Computed values

Compound & Space group & Theory & Wavenumber of the lowest-lying optical phonon at the Brillouin zone centre (negative if imaginary) [1/cm] & Orientationally averaged electronic relative permittivity ε$_{r}$,∞ & Directionally averaged long-wavelength refractive index \\
\hline
PbCd2Te3 & Pmn21 & DFT-PBEsol & 12.11 & 9.170 & 3.028 \\